Simulation summary

compound	symmetry	theory	result
Cl6 Ir1 Li1 Tl2	P-3m1	r2SCAN + spin-orbit coupling	spin splitting of the valence band 0.00 meV; valence-band spin-splitting coefficient α 0.00 eV Å; conduction band spin-splitting energy 0.00 meV; spin-splitting coefficient α for conduction electrons 0.00 eV Å
O8 Sn1 Zr3	I-42m	r2SCAN + spin-orbit coupling	spin splitting of the valence band 0.00 meV; conduction band spin-splitting energy 0.00 meV
C<sub>4</sub>H<sub>6</sub>N<sub>4</sub>O<sub>4</sub>	P-1	r2SCAN + spin-orbit coupling	spin splitting of the valence band 0.00 meV; valence-band spin-splitting coefficient α 0.00 eV Å; conduction band spin-splitting energy 0.00 meV; spin-splitting coefficient α for conduction electrons 0.00 eV Å
PbUZrO6	P-31c	r2SCAN + spin-orbit coupling	spin splitting of the valence band 0.00 meV; valence-band spin-splitting coefficient α 0.00 eV Å; conduction band spin-splitting energy 0.00 meV; spin-splitting coefficient α for conduction electrons 0.00 eV Å